First-principles data

La2Ru2Zn3 [C2/m] / r²SCAN / superconducting temperature at other mu star (0.10): 3.5 K / superconducting temperature at other mu star (0.16): 1.8 K
Al3NiY [Pnma] / r²SCAN / superconducting temperature at other mu star (0.10): 0.00 K / superconducting temperature at other mu star (0.16): 0.00 K
B2 HfRu [Pm-3m] / r²SCAN / superconducting temperature at other mu star (0.10): 0.00 K / superconducting temperature at other mu star (0.16): 0.00 K
B33 HfNi / r²SCAN / superconducting temperature at other mu star (0.10): 0.26 K / superconducting temperature at other mu star (0.16): 0.00 K